We ran r2SCAN+rVV10 on the (201) orthorhombic RbKPt surface (Pnma) and found that its surface energy is 0.41 J/m². We ran r2SCAN on the (11-1) monoclinic Th3SnO8 surface (P2/c) and found that its surface energy is 1.19 J/m². We ran HSEsol on the (100) surface of TiAlN (I-4m2) (8.3 Å film) (remark: doubtful: it includes the strain energy of another functional's geometry) and found that its surface energy is 1.31 J/m². When the (010) monoclinic NaNbS6 surface (Cc) is calculated with r2SCAN+rVV10, the surface energy is 0.24 J/m². We ran r2SCAN on the (20-1) monoclinic AgMg2InSe4 surface (Cm) and found that its surface energy is 0.42 J/m². When the (100) surface of Ta8Sn (I4/mmm) (19.6 Å film) is calculated with r2SCAN, the surface energy is 3.09 J/m². When the (110) surface of B2NP (Pmc21) (12.5 Å film) is calculated with SCAN (remark: doubtful: it includes the strain energy of another functional's geometry), the surface energy is 0.47 J/m². We ran r2SCAN+SOC on the (100) tetragonal LaIrRhSnP surface (P4/nmm) (6.2 Å thick film) and found that its surface energy is 1.12 J/m².